LaAgOS [Cmme] by PBEsol => energy of formation -2.06 eV/atom
V3WRu2 [Cmmm, no. 65] by r2SCAN => states at the Fermi level per eV per atom of its element (V 3d) 1.20, states at the Fermi level per eV per atom of its element (W 5d) 0.17, states at the Fermi level per eV per atom of its element (Ru 4d) 0.47
Rb8ZrMo6O24 [C2/m, no. 12], (110) face, terminated by O over Rb and 2 O, from the bulk band edges by HSE06 => surface ionization energy 7.69 eV
C8H12MnN2O4S [Pmc2_1, no. 26] by r2SCAN+rVV10 => quadrupole coupling size (Mn) 19.4 MHz, highest NQR line (Mn) 5.31 MHz, field gradient Vzz (S) 0.82 ×10²¹ V/m², field gradient's asymmetry (S) 0.57, quadrupole coupling size (S) 1.37 MHz, highest NQR line (S) 0.724 MHz
non-crystalline Al21.4Si15.5O63.1 by r2SCAN+rVV10 (remark: a learned potential made the glass) => Cahill-Pohl minimum thermal conductivity at 300 K 1.3 W/(m K), Cahill-Pohl minimum thermal conductivity at high temperature 1.6 W/(m K), longitudinal speed of sound 7.03 km/s, transverse speed of sound 4.04 km/s
ordered Mg0.5Cd0.5Te [P3m1, no. 156], In replacing Cd (InCd), defect formation energy minimized over growth conditions by r2SCAN+rVV10 with HSE06 band edges => formation energy with Fermi level at valence band top (charge +1) -0.96 eV, formation energy with Fermi level at valence band top (charge -1) 2.88 eV
LiYb2Fe2N3 [C2/c, no. 15] by r2SCAN => nearest neighbours (Fe–N) 1.87 Å, nearest neighbours (Li–N) 1.99 Å, nearest neighbours (Yb–N) 2.33 Å
K2TlVTe4 [I-42m, no. 121] by r2SCAN+rVV10 => field gradient Vzz (K) -1.76 ×10²¹ V/m², field gradient's asymmetry (K) 0.12, quadrupole coupling size (K) 2.56 MHz, highest NQR line (K) 1.28 MHz, field gradient Vzz (Tl) -9.85 ×10²¹ V/m², field gradient's asymmetry (Tl) 0.00
C3S2 [Cmce], (010) surface by r2SCAN+rVV10 => surface energy 0.13 J/m2
KAuCl2 [P6_3/mmc, no. 194] by HSE06 => lowest optical phonon at the zone centre (negative if imaginary) 11.28 cm⁻¹
MnNi2Ir [I-4m2, no. 119] by r2SCAN (remark: metallic, and in good metals electrons carry most of the heat) => bulk over shear modulus 1.98, longitudinal sound speed 5.35 km/s, transverse sound speed 2.94 km/s, mean sound speed 3.28 km/s, Debye temperature 425 K, minimum lattice thermal conductivity 1.2 W/(m K)
ordered Sn0.25Ge0.5Si0.25 [I-42d, no. 122] by r2SCAN => mean electron mass 0.16 m_e